{"compound": "TaIrCu", "space_group": "Imm2, No. 44", "method": "DFT-r2SCAN", "energy above hull [meV/atom]": 46, "cohesive energy [eV/atom]": 6.71, "states at Fermi level [per eV per atom]": 0.50, "unenhanced Sommerfeld coefficient [mJ/(mol K²)]": 3.51, "density [g/cm³]": 16.63, "formation energy with spin-orbit coupling [eV/atom]": -0.391}
{"compound": "Sr2FeSnO6", "space_group": "Fm-3m, No. 225", "method": "r2SCAN+U", "energy above hull [meV/atom]": 61, "states at Fermi level [per eV per atom]": 0.15, "unenhanced Sommerfeld coefficient [mJ/(mol K²)]": 3.5, "density [g/cm³]": 5.95, "formation energy with spin-orbit coupling [eV/atom]": -2.341}
{"compound": "PrIr4B4", "space_group": "P42/n, No. 86", "method": "DFT-r2SCAN", "remark": "4f levels left out", "energy above hull [meV/atom]": 0.0, "states at Fermi level [per eV per atom]": 0.26, "unenhanced Sommerfeld coefficient [mJ/(mol K²)]": 5.49, "density [g/cm³]": 13.52, "formation energy with spin-orbit coupling [eV/atom]": -0.605}
{"compound": "Ca2MgIr3Ge4", "space_group": "P-4m2, No. 115", "method": "DFT-r2SCAN", "energy above hull [meV/atom]": 94, "cohesive energy [eV/atom]": 4.87, "states at Fermi level [per eV per atom]": 0.53, "unenhanced Sommerfeld coefficient [mJ/(mol K²)]": 12.4, "density [g/cm³]": 8.66, "formation energy with spin-orbit coupling [eV/atom]": -0.583}
{"compound": "Cu3Zn3In", "space_group": "P21/m, No. 11", "method": "PET-MAD, harmonic, on a structure that the potential relaxed and DFT didn't", "ratio of the lowest phonon gap's upper edge to its lower (1 if there is no gap) by a learned potential": 1, "zero-point energy by a learned potential [meV per atom]": 25.7, "vibrational entropy at 298 K by a learned potential [J/(mol K)]": 266.0}
{"compound": "Hf2ZrNi4Ge2Si2", "space_group": "Immm, No. 71", "method": "PBEsol+DMFT", "electronic heat capacity coefficient γ [mJ/(mol K²)]": 4.98}
{"compound": "RuPd2NiSi4", "space_group": "Pm, No. 6", "method": "PBEsol+DMFT", "electronic heat capacity coefficient γ [mJ/(mol K²)]": 4.560}
{"compound": "CoMnS3", "space_group": "P-1, No. 2", "method": "DFT-r2SCAN", "energy above hull [meV/atom]": 73, "cohesive energy [eV/atom]": 4.02, "states at Fermi level [per eV per atom]": 0.15, "unenhanced Sommerfeld coefficient [mJ/(mol K²)]": 1.80, "density [g/cm³]": 4.24}
{"compound": "ThP2S6", "space_group": "P42/m", "method": "r2SCAN+rVV10", "vibrational entropy (50 K) [J/(mol K)]": 34.2, "vibrational entropy (100 K) [J/(mol K)]": 87.3, "vibrational entropy (200 K) [J/(mol K)]": 180.9, "vibrational entropy (298 K) [J/(mol K)]": 252.0, "vibrational entropy (600 K) [J/(mol K)]": 394.2, "vibrational entropy (1000 K) [J/(mol K)]": 505.8}
{"compound": "FeV4S8", "space_group": "P63/mmc", "method": "DFT-r2SCAN", "energy above hull [meV/atom]": 54, "cohesive energy [eV/atom]": 4.63, "states at Fermi level [per eV per atom]": 0.10, "unenhanced Sommerfeld coefficient [mJ/(mol K²)]": 3.1, "density [g/cm³]": 3.97}
{"compound": "Pd6Se", "space_group": "R-3m, No. 166", "method": "PBEsol+DMFT", "electronic heat capacity coefficient γ [mJ/(mol K²)]": 17.584}
{"compound": "Mg12PtIn3", "space_group": "P4/mmm, No. 123", "method": "DFT-r2SCAN", "energy above hull [meV/atom]": 37, "cohesive energy [eV/atom]": 2.29, "states at Fermi level [per eV per atom]": 0.38, "unenhanced Sommerfeld coefficient [mJ/(mol K²)]": 14.4, "density [g/cm³]": 4.11, "formation energy with spin-orbit coupling [eV/atom]": -0.197}